With r²SCAN, we obtain for RaCa2Sn3Te3O18 [P312] a volume of the conventional unit cell (Z = 1) of 389.3 Å³. Calculations on tetragonal WCaSr<sub>2</sub>O<sub>6</sub> with r²SCAN yield a volume of the conventional unit cell of 278.9 Å³ and a number of atoms in the cell of 20. Calculations on WTi<sub>2</sub>O<sub>7</sub> [P2<sub>1</sub>/m] with r2SCAN+rVV10 yield a volume of the conventional unit cell (Z = 2) of 233.4 Å³ and a volume per atom of 11.67 Å³. With N12, we obtain for La<sub>2</sub>Se<sub>3</sub>S [Imm2] a volume of the conventional unit cell of 336.5 Å³, a number of formula units Z of 2 and a volume per atom of 28.04 Å³. Calculations on TiZrHfBa<sub>3</sub>O<sub>9</sub> [P3m1] with LDA yield a volume of the conventional unit cell of 202.2 Å³ and a number of formula units Z of 1. With HSE06, we obtain for AlZn<sub>2</sub>Y<sub>3</sub>Mg<sub>3</sub> [P-62m] a volume of the conventional unit cell of 210.2 Å³ and a number of formula units Z of 1. Calculations on RuMoNbTi [F-43m] with PBE yield a volume of the conventional unit cell (Z = 4) of 251.8 Å³ and a volume per atom of 15.73 Å³. Calculations on Mo<sub>2</sub>V<sub>2</sub>Se<sub>3</sub>Te<sub>5</sub> [P3m1] with rev-vdW-DF2 yield a volume of the conventional unit cell of 278.6 Å³, a number of atoms in the cell of 12 and a volume per atom of 23.22 Å³. With HSE06, we obtain for GaInAg<sub>2</sub>Au<sub>8</sub> [C2/m] a volume of the conventional unit cell (24 atoms) of 425.5 Å³. Calculations on CsRbScAgF6 [R3] with LDA yield a volume of the conventional unit cell (hexagonal axes, 30 atoms) of 483.6 Å³. Calculations on Y6CdTl5 [Cmmm] with r²SCAN yield a volume of the conventional unit cell of 643.4 Å³ and a number of atoms in the cell of 24. With r2SCAN+U, we obtain for Ni<sub>2</sub>Tl<sub>2</sub>TeO<sub>6</sub> [C2/m] a volume of the conventional unit cell (22 atoms) of 317.7 Å³.